Lu2BiSbO6 (R3), under biaxial strain of +0.5% in the (0001) plane; HSE06; calculated bandgap: 4.0 eV
PtWSe4 (Cm); r²SCAN+rVV10; formation energy from the elements: -0.4 eV atom⁻¹
SiCoGe (Pnma), uniaxially strained by +2% along [010], zero transverse strain; PBEsol+DMFT; highest long-lived on-site d-electron moment in the paramagnetic (PM) phase: 0.150 μB; maximum equal-time d-shell moment: 1.345 μB; QP mass enhancement: 1.278
BaZnZr2N4 (Cmcm), free holes; HSE06+SOC; maximum PF/τ at 300 K: 12 ×10¹⁰ W/(m K² s); maximum PF/τ at 600 K: 25 ×10¹⁰ W/(m K² s); maximum PF/τ at 900 K: 35 ×10¹⁰ W/(m K² s)
Pb3SnMgTe5 (R3m), -3% uniaxial deformation along [11-20]; PBEsol; strain energy per atom: 4.559 meV/atom; applied uniaxial stress (σ > 0 for tension): -1.541 GPa
Cd2Zn5S6Se (R3m); LDA; calculated widest band gap in the vicinity of the Fermi level: 0.668 eV; calculated energy gap between occupied and unoccupied states: 0.668 eV
BaScCu2Si2 (P-3m1); MACE-MPA-0 (machine-learned potential); minimum optical phonon frequency ω_min at the Γ point (imaginary modes negative): 71.19 cm^-1
CaLaPd8B2 (P6/mmm); r²SCAN; Ca-3d N(E_F) per eV per Ca atom: 0.10; La-5d N(E_F) per eV per La atom: 0.26; La-4f N(E_F) per eV per La atom: 0.043; Pd-4d N(E_F) per eV per Pd atom: 0.12; B-2p N(E_F) per eV per B atom: 0.20